Simulation summary

compound	space group	case	theory	remark	result
tetragonal barium calcium telluride (BaCaTe4)	P4/nbm, no. 125	hydrogen at an interstitial site, at the allowed chemical potentials that minimize its formation energy	r2SCAN+rVV10 with HSE06 band edges	further charges may be stable	formation energy with Fermi level at valence band top (charge +1) 1.95 eV; formation energy with Fermi level at valence band top (charge -1) 2.22 eV
tetragonal barium selenide (BaSe3)	P-42_1m, no. 113	vacant barium site, at the allowed chemical potentials that minimize its formation energy	r2SCAN+rVV10 with HSE06 band edges	further charges may be stable	formation energy with Fermi level at valence band top (charge +4) 2.55 eV; formation energy with Fermi level at valence band top (charge +2) 2.08 eV; formation energy with Fermi level at valence band top (charge 0) 1.90 eV; formation energy with Fermi level at valence band top (charge -2) 2.91 eV
3R-WSe2	R3m, no. 160	nitrogen atom occupying a selenium lattice site, 3a site, fractional coordinates 0, 0, 0.25, growth limit where the defect forms most readily	r2SCAN+rVV10 with HSE06 band edges	-	formation energy with Fermi level at valence band top (charge 0) 1.50 eV; formation energy with Fermi level at valence band top (charge -1) 1.67 eV
monoclinic Sr2Ge3O8	C2/m, no. 12	lithium atom occupying a strontium lattice site, at the allowed chemical potentials that minimize its formation energy	r2SCAN with HSE06 band edges	-	formation energy with Fermi level at valence band top (charge +2) 0.24 eV; formation energy with Fermi level at valence band top (charge 0) 1.58 eV; formation energy with Fermi level at valence band top (charge -1) 2.77 eV
orthorhombic sodium selenide (Na2Se3)	Pnma, no. 62	bromine atom occupying a selenium lattice site, 4c site (0.02, 0.25, 0.65), most favorable growth conditions for this defect	r2SCAN with HSE06 band edges	further charges may be stable	formation energy with Fermi level at valence band top (charge +1) 0.70 eV; formation energy with Fermi level at valence band top (charge 0) 1.18 eV; formation energy with Fermi level at valence band top (charge -1) 1.59 eV
hexagonal zinc telluride (ZnTe)	P6_3mc, no. 186	nitrogen atom occupying a tellurium lattice site, 2b position, (x, y, z) = (1/3, 2/3, 0.47), growth chemical potentials giving the defect its lowest E_form	r2SCAN+rVV10 with HSE06 band edges	-	formation energy with Fermi level at valence band top (charge 0) 2.55 eV; formation energy with Fermi level at valence band top (charge -1) 2.64 eV
CaGeSiO5	C2/c	Si vacancy, in the growth that favours it most	r2SCAN with HSE06 band edges	further charges may be stable	formation energy with Fermi level at valence band top (charge -2) 11.00 eV; formation energy with Fermi level at valence band top (charge -3) 14.08 eV; formation energy with Fermi level at valence band top (charge -4) 17.63 eV
tetragonal barium praseodymium scandium oxide (BaPr2Sc2O7)	P4_2/mnm, no. 136	fluorine atom occupying an oxygen lattice site, 8j position, fractional coordinates 0.31, 0.31, 0.29, at the defect's most favourable allowed chemical potentials	r2SCAN with HSE06 band edges	further charges may be stable	formation energy with Fermi level at valence band top (charge +1) -3.77 eV; formation energy with Fermi level at valence band top (charge -1) 5.62 eV
monoclinic lanthanum zinc palladium oxide (La2ZnPdO6)	P2_1/c, no. 14	promethium atom occupying a lanthanum lattice site, atomic chemical potentials pinned by the products of host decomposition	r2SCAN with HSE06 band edges	-	formation energy with Fermi level at valence band top (charge 0) 0.12 eV
cubic Y2(CO3)3	I2_13, no. 199	oxygen self-interstitial, at the allowed chemical potentials that minimize its formation energy	r2SCAN with HSE06 band edges	-	formation energy with Fermi level at valence band top (charge +2) 0.66 eV; formation energy with Fermi level at valence band top (charge +1) 0.96 eV; formation energy with Fermi level at valence band top (charge 0) 2.78 eV; formation energy with Fermi level at valence band top (charge -1) 6.98 eV; formation energy with Fermi level at valence band top (charge -2) 10.63 eV
La2S3	Pnma	interstitial La, in the growth that favours it most	r2SCAN+rVV10 with HSE06 band edges	further charges may be stable	formation energy with Fermi level at valence band top (charge +3) -1.60 eV; formation energy with Fermi level at valence band top (charge +2) -0.04 eV; formation energy with Fermi level at valence band top (charge +1) 1.61 eV; formation energy with Fermi level at valence band top (charge 0) 3.32 eV
AlSiP3	Pnma	C on P's site, site 8d at 0.11 0.06 0.61, in the growth that favours it most	r2SCAN with HSE06 band edges	-	formation energy with Fermi level at valence band top (charge 0) 2.40 eV; formation energy with Fermi level at valence band top (charge -1) 2.42 eV